Computed values

Crystal; Space group; Case; Method; Lattice thermal conductivity within one 100 nm grain (a) [W/(m K)]; Lattice thermal conductivity within one 100 nm grain (b) [W/(m K)]; Lattice thermal conductivity within one 100 nm grain (c) [W/(m K)]
SrLaZnRuO₆; Pc, #7; absolute temperature 300 K; DFT (r2SCAN); 2.3; 2.0; 2.4
Ba2Mg(BO3)2; R-3m; at 600 K; DFT (r2SCAN); 1.9; 1.9; 1.0